- ThMn12-type TiBe$_{12}$: optB88-vdW unit cell volume 220.7 Å³, number of formula units Z 2
- LiFe$_{3}$O$_{5}$ (No. 12): r2SCAN+U volume of the conventional unit cell (36 atoms) 371.2 Å³
- SnSi$_{7}$ (No. 215): PET-OMat-S (machine-learned potential) conventional cell volume 176.3 Å³, number of formula units Z 1, volume per atom 22.04 Å³
- HfTaNbWSi$_{2}$ (No. 8): DFT-r2SCAN conventional cell volume (12 atoms) 194.3 Å³